ordered Cd0.5Zn0.5Te in R3m, rhombohedral, +6.75% [1-100]/[0001] shear strain | MS1 | calculated lowest direct bandgap: 0.882 eV